First-principles data

Crystal, Space group, Functional, Result
C16H24CoN2O14S2, P-1, r2SCAN+rVV10, field gradient Vzz (N) -2.53 ×10²¹ V/m²; field gradient's asymmetry (N) 0.32; quadrupole coupling size (N) 1.25 MHz; highest NQR line (N) 1.04 MHz; field gradient Vzz (Co) 10.1 ×10²¹ V/m²; field gradient's asymmetry (Co) 0.80
NbWIr2, P4/mmm, DFT-r2SCAN, field gradient Vzz (Nb) 1.05 ×10²¹ V/m²; field gradient's asymmetry (Nb) 0.00; quadrupole coupling size (Nb) 8.14 MHz; highest NQR line (Nb) 1.36 MHz; field gradient's asymmetry (W) 0.00
BiCdO2Br, P2_1/m, r2SCAN+rVV10, field gradient Vzz (Br) 14.4 ×10²¹ V/m²; field gradient's asymmetry (Br) 0.10; quadrupole coupling size (Br) 107 MHz; highest NQR line (Br) 53.8 MHz
LiNp4O12, P-1, r2SCAN+U, field gradient Vzz (Li) 0.32 ×10²¹ V/m²; field gradient's asymmetry (Li) 0.34; quadrupole coupling size (Li) 0.305 MHz; highest NQR line (Li) 0.156 MHz